Calculated properties

Formula & Symmetry & Theory & Result \\
\hline
AsSeS & C2/m, No. 12 & r2SCAN+rVV10 & EFG tensor eigenvalue V_zz for S 19.3 ×10²¹ V/m²; asymmetry parameter η of the S EFG tensor 0.36; abs(C_Q) for S 32.4 MHz; maximum sulfur nuclear quadrupole resonance (NQR) frequency 16.5 MHz \\
LaCu2AlSn & P4/nmm & r²SCAN & EFG tensor eigenvalue V_zz for La 5.28 ×10²¹ V/m²; asymmetry parameter η of the La EFG tensor 0.00; abs(C_Q) for La 26.3 MHz; maximum lanthanum nuclear quadrupole resonance (NQR) frequency 5.63 MHz; EFG tensor eigenvalue V_zz for Al -1.22 ×10²¹ V/m²; asymmetry parameter η of the Al EFG tensor 0.00 \\
ordered Sr0.75Ca0.25Au & Im-3m, No. 229 & r²SCAN & EFG tensor eigenvalue V_zz for Sr -1.43 ×10²¹ V/m²; asymmetry parameter η of the Sr EFG tensor 0.00; abs(C_Q) for Sr 10.5 MHz; maximum strontium nuclear quadrupole resonance (NQR) frequency 1.76 MHz; EFG tensor eigenvalue V_zz for Ca 0.00 ×10²¹ V/m² \\
Ba2MgRuO6 (barium magnesium ruthenium oxide) & Fm-3m, No. 225 & r²SCAN & EFG tensor eigenvalue V_zz for Ba 0.00 ×10²¹ V/m²; EFG tensor eigenvalue V_zz for Mg 0.00 ×10²¹ V/m²; EFG tensor eigenvalue V_zz for Ru 0.00 ×10²¹ V/m²; EFG tensor eigenvalue V_zz for O 5.53 ×10²¹ V/m²; asymmetry parameter η of the O EFG tensor 0.00; abs(C_Q) for O 3.43 MHz \\
Zr2AlB2 (zirconium aluminum boride) & Cmmm, No. 65 & r²SCAN & EFG tensor eigenvalue V_zz for Zr -2.86 ×10²¹ V/m²; asymmetry parameter η of the Zr EFG tensor 0.18; abs(C_Q) for Zr 12.2 MHz; maximum zirconium nuclear quadrupole resonance (NQR) frequency 3.63 MHz; EFG tensor eigenvalue V_zz for Al -0.49 ×10²¹ V/m²; asymmetry parameter η of the Al EFG tensor 0.60 \\
Mg2InN (magnesium indium nitride) & Cmcm, No. 63 & r²SCAN & EFG tensor eigenvalue V_zz for In 7.33 ×10²¹ V/m²; asymmetry parameter η of the In EFG tensor 0.96; abs(C_Q) for In 137 MHz; maximum indium nuclear quadrupole resonance (NQR) frequency 21.0 MHz; EFG tensor eigenvalue V_zz for N -1.96 ×10²¹ V/m²; asymmetry parameter η of the N EFG tensor 0.26 \\
Mn2Sn(PO4)3 & R-3c & r2SCAN+U & EFG tensor eigenvalue V_zz for P -3.88 ×10²¹ V/m²; asymmetry parameter η of the P EFG tensor 0.90 \\
Sc-Ru-Rh-Ga compound ScRuRhGa & Pmmm, No. 47 & r²SCAN & EFG tensor eigenvalue V_zz for Sc -1.06 ×10²¹ V/m²; asymmetry parameter η of the Sc EFG tensor 0.24; abs(C_Q) for Sc 5.64 MHz; maximum scandium nuclear quadrupole resonance (NQR) frequency 1.20 MHz; EFG tensor eigenvalue V_zz for Ru 3.27 ×10²¹ V/m²; asymmetry parameter η of the Ru EFG tensor 0.73 \\